Computed values

With PBEsol+DMFT, we obtain for tetragonal Hf₃FeRh₂ (P4/mmm) (+1.2% equibiaxial strain in (001)) a linear specific heat coefficient γ of 23.076 mJ/(mol K²).
With PBEsol+DMFT, we obtain for orthorhombic YRuIr (Imma) a linear specific heat coefficient γ of 9.201 mJ/(mol K²).
With PBEsol+DMFT, we obtain for tetragonal HfCoGa₅ (P4/mmm) a linear specific heat coefficient γ of 6.097 mJ/(mol K²).
Calculations on trigonal NbMo₃CN₃ (P3m1) with PBEsol+DMFT yield a linear specific heat coefficient γ of 7.640 mJ/(mol K²).
Calculations on Ti2CuB2 (Cmmm) with PBEsol+DMFT yield a linear specific heat coefficient γ of 5.010 mJ/(mol K²).
With PBEsol+DMFT, we obtain for orthorhombic NbAu (Pmma) (using the NbPt cell parameters) a linear specific heat coefficient γ of 3.518 mJ/(mol K²).
Calculations on tetragonal WCoIrRh (I4̄m2) with PBEsol+DMFT yield a linear specific heat coefficient γ of 23.976 mJ/(mol K²).
Calculations on orthorhombic MoPt₃ (Pmmm) with PBEsol+DMFT yield a linear specific heat coefficient γ of 7.584 mJ/(mol K²).
With PBEsol+DMFT, we obtain for orthorhombic Ni₅Ag (Cmmm) (using the Ni₅In cell parameters) a linear specific heat coefficient γ of 152.94 mJ/(mol K²).
Calculations on orthorhombic CoPdNi₄ (Cmmm) with PBEsol+DMFT yield a linear specific heat coefficient γ of 161.34 mJ/(mol K²).
Calculations on L12 AuPd₃ with PBEsol+DMFT yield a linear specific heat coefficient γ of 16.152 mJ/(mol K²).
With PBEsol+DMFT, we obtain for tetragonal Ti₃Au₂In (P4/mmm) (P = 8 GPa) a linear specific heat coefficient γ of 21.792 mJ/(mol K²).
Calculations on tetragonal TaWNb₂Si₄P₄ (I4mm) with PBEsol+DMFT yield a linear specific heat coefficient γ of 6.41 mJ/(mol K²).
Calculations on hexagonal VIrCo (P6₃/mmc) with PBEsol+DMFT yield a linear specific heat coefficient γ of 5.994 mJ/(mol K²).
With PBEsol+DMFT, we obtain for tetragonal Ta₅Co (P4/mmm) a linear specific heat coefficient γ of 15.762 mJ/(mol K²).
With PBEsol+DMFT, we obtain for orthorhombic CoNiPt₂ (Pmmm) ((3,3) superlattice) a linear specific heat coefficient γ of 49.52 mJ/(mol K²).
Calculations on rhombohedral Nb₂RuCo₃ (R3̄m) with PBEsol+DMFT yield a linear specific heat coefficient γ of 32.130 mJ/(mol K²).
With PBEsol+DMFT, we obtain for PdSi2 (Fm-3m) (on the lattice of PdAl2) a linear specific heat coefficient γ of 2.247 mJ/(mol K²).
Calculations on tetragonal Ru₄Co₅ (I4/mmm) with PBEsol+DMFT yield a linear specific heat coefficient γ of 44.946 mJ/(mol K²).
Calculations on Pt6Ni5P (Immm) with PBEsol+DMFT yield a linear specific heat coefficient γ of 99.70 mJ/(mol K²).
Calculations on TaNb2Si2 (P4/mbm) with PBEsol+DMFT yield a linear specific heat coefficient γ of 8.435 mJ/(mol K²).
With PBEsol+DMFT, we obtain for V3GaC (Pm-3m) (on the lattice of Ti3GaC) a linear specific heat coefficient γ of 56.15 mJ/(mol K²).
Calculations on Ta3Ni4 (I4/mmm) (+2% uniaxial strain along [100], other dimensions held) with PBEsol+DMFT yield a linear specific heat coefficient γ of 9.674 mJ/(mol K²).
Calculations on D019 Fe₃Sn (P6₃/mmc) (-1.2% equibiaxial strain in (0001)) with PBEsol+DMFT yield a linear specific heat coefficient γ of 168.12 mJ/(mol K²).
Calculations on LaFeGa5 (P4/mmm) with PBEsol+DMFT (remark: not the ground state) yield a linear specific heat coefficient γ of 10.038 mJ/(mol K²).
With PBEsol+DMFT, we obtain for orthorhombic ReFeP (Pnma) a linear specific heat coefficient γ of 4.428 mJ/(mol K²).
Calculations on cubic HfCoCu₄ (F4̄3m) with PBEsol+DMFT yield a linear specific heat coefficient γ of 24.684 mJ/(mol K²).
With PBEsol+DMFT, we obtain for a thin (100)-oriented layer of RuIr₂Co (film thickness ca. 8 Å, Miller indices {110} in the underlying tetragonal lattice, Pt substitution at the outermost Ru positions) a linear specific heat coefficient γ of 23.232 mJ/(mol K²).
Calculations on tetragonal MoFeIr₂ (I4̄m2) with PBEsol+DMFT yield a linear specific heat coefficient γ of 12.240 mJ/(mol K²).
Calculations on MgNi2In (P63/mmc) with PBEsol+DMFT yield a linear specific heat coefficient γ of 8.600 mJ/(mol K²).
With PBEsol+DMFT, we obtain for hexagonal Zr₃Pt₂NiGa₃ (P6̄2m) a linear specific heat coefficient γ of 4.986 mJ/(mol K²).
Calculations on tetragonal CaNi₂Si₂N (I4/mmm) with PBEsol+DMFT yield a linear specific heat coefficient γ of 4.722 mJ/(mol K²).